compound  space group  theory  result
C5Ge2Si7  R3m  r2SCAN+rVV10  unit-cell volume (hexagonal axes) 556.0 Å³; number of atoms in the cell 42; volume per atom 13.24 Å³
In2AlGaTe3Se  Cm  PET-MAD-S 1.6 (machine-learned potential)  unit-cell volume 500.0 Å³; number of formula units Z 2
NiO3Sr2  Immm  GGA-PBEsol  unit-cell volume (12 atoms) 165.5 Å³
LS2  Ccc2  r²SCAN  unit-cell volume 406.1 Å³; number of atoms in the cell 36; volume per atom 11.28 Å³
Ca2AcRuO6  P21  r²SCAN  unit-cell volume (Z = 2) 272.0 Å³; volume per atom 13.60 Å³
rock-salt muriate of potash  -  r²SCAN  unit-cell volume (8 atoms) 249.0 Å³
Al4GaSb5  I-4m2  r²SCAN  unit-cell volume (20 atoms) 588.6 Å³; volume per atom 29.43 Å³
TiGeSi  Fdd2  PET-MAD-S 1.6 (machine-learned potential)  unit-cell volume 356.1 Å³; number of formula units Z 8
Ti5NbC3  C2/m  GGA-PBEsol  unit-cell volume 469.8 Å³; number of atoms in the cell 36; volume per atom 13.05 Å³
TiSeTe  R3m  PBE+D3(BJ)  unit-cell volume (hexagonal axes, Z = 3) 213.8 Å³
GaNi14Zn  Amm2  r²SCAN  unit-cell volume 345.9 Å³; number of formula units Z 2; volume per atom 10.81 Å³
MgSn2Sr  P4/mmm  r²SCAN  unit-cell volume (Z = 1) 110.3 Å³